Calculated properties

Formula, Space group, Case, Theory, Remark, Result, lab value
GaMo, No. 221, -, vdW-DF-C09, doubtful: it includes the strain energy of another functional's geometry, energy relative to the I41/amd structure 1.17 meV/atom, -
SrEuCN2Br2, No. 8, -, r²SCAN, -, site moments (Eu) 6.80 μB, -
Y12Pd6Bi, Im-3, -, r²SCAN, -, states at Fermi level with spin-orbit coupling 0.53 per eV per atom, -
Ca2Pt4SnGe3, P-4m2, -, r²SCAN, -, interband ε2 (3 eV) 5.9; interband ε2 (5 eV) 7.2, -
In6Pd3Sr2, No. 189, -, r²SCAN, -, formation energy -0.59 eV/atom, -
a-Hf33.33O66.67, -, hafnium-site thallium, HSE, this method failed its lab check; a learned potential made the glass; the carrier often lies away from the defect, standard deviation over sites of the transition level above valence band (0/-1) 0.35 eV, -
amorphous Ge15Sb7As5Se73, -, -, r²SCAN, a learned potential made the glass, static dielectric constant 11.069, -
La2Pt2O5, P42/m, -, r²SCAN, -, energy above hull 0.0 meV/atom; cohesive energy 6.09 eV/atom; density 9.73 g/cm³; formation energy with spin-orbit coupling -2.373 eV/atom, -
VKCs2I6, No. 12, -, HSE, -, sizes of the largest moments within atomic spheres (V) 1.97 μB, -
Al2B3N5, No. 160, at a pressure of 10 GPa, GGA-PBEsol, without LO-TO splitting, highest zone-center phonon frequency 1241 cm-1, -
Rh3InSnSe2, R-3m, -, r²SCAN, -, rms displacement along one axis at 0 K (Rh) 0.040 Å; rms displacement along one axis at 0 K (In) 0.039 Å; rms displacement along one axis at 0 K (Sn) 0.039 Å; rms displacement along one axis at 0 K (Se) 0.039 Å, -
NbTaN, No. 164, -, r²SCAN, -, "density of states within about 0.2 eV of the Fermi level 0.420 states/eV per atom; Drude plasma energy (mean over directions) 5.971 eV; Drude plasma energy (in the basal plane) 5.547 eV; Drude plasma energy (along c) 6.738 eV; resistivity times mean free path, ρλ (mean over directions) 9.962 10⁻¹⁶ Ω m²; resistivity times mean free path, ρλ (in the basal plane) 11.07 10⁻¹⁶ Ω m²", -
BaSiP2, No. 122, -, r2SCAN+rVV10, -, mean Bader basin volume (Ba) 26.6 Å³; mean Bader basin volume (Si) 9.9 Å³; mean Bader basin volume (P) 30.5 Å³, -
CoRh2Te2, Ibam, -, HSE, -, calculated band gap 0.00 eV, -
hcp cobalt metal, -, under +1.5% shear between [1-100] and [0001], PBEsol+SOC, -, net magnetic moment 1.58 μB/atom, unstrained Co (P63/mmc): saturation moment per atom = 1.72 μB (extrapolated to 0 K)
Heusler InTiNi2, -, -, GGA-PBE, -, spin moment of Ni 0.00 μB; spin moment of Ti 0.00 μB, -